compound, space group, system, functional, remark, lowest plasmon energy for the most conductive or the average polarisation [eV]
Mg3Cu8Sn, R3m, -, "r²SCAN, for the best-conducting or the mean polarisation", -, 12.91
CdIn, #63, -, "r²SCAN, for the best-conducting or the mean polarisation", -, 9.58
Sc3TiN4, #221, -, "r²SCAN, for the best-conducting or the mean polarisation", -, 1.57
SrPt6P2, Pa-3, "wavelength: 394, thickness: 10", "r²SCAN, for the best-conducting or the mean polarisation", above a zero of ε1 at 0.17 eV that is too damped to count, 23.30
Heusler Co2FeGe, Fm-3m, -, "r²SCAN, for the best-conducting or the mean polarisation", -, 1.22
MnCd2In4Pb2, C2/m, "wavelength: 633, thickness: 10", "r²SCAN, for the best-conducting or the mean polarisation", -, 11.01
La2Al3Sn, #191, -, "r²SCAN, for the best-conducting or the mean polarisation", above a zero of ε1 at 0.67 eV that is too damped to count, 12.85